DFT results

Calculations on monoclinic Ga2Al2GeO8 (C2/m) with r2SCAN meta-GGA yield a gap slope with pressure of 48.2 meV/GPa, a calculated gap slope with log volume of -8.29 eV, a calculated least direct gap slope with log volume of -8.55 eV and a hydrostatic bulk modulus of 172 GPa.

With r2SCAN meta-GGA, we obtain for trigonal La3PdGa5O14 (P321) a gap slope with pressure of 9.0 meV/GPa, a calculated gap slope with log volume of -1.27 eV, a calculated least direct gap slope with log volume of -2.11 eV and a hydrostatic bulk modulus of 142 GPa.

With r2SCAN+rVV10, we obtain for monoclinic C8H4N2O2 (P2_1/c) a gap slope with pressure of -205 meV/GPa, a calculated gap slope with log volume of 3.07 eV, a calculated least direct gap slope with log volume of 1.59 eV and a hydrostatic bulk modulus of 15.0 GPa.

Calculations on orthorhombic TlFeF3 (Cmmm) with r2SCAN+U yield a gap slope with pressure of -15.7 meV/GPa, a calculated gap slope with log volume of 1.27 eV, a calculated least direct gap slope with log volume of 1.28 eV, a log moment slope with log volume of 0.06 and a hydrostatic bulk modulus of 81.0 GPa.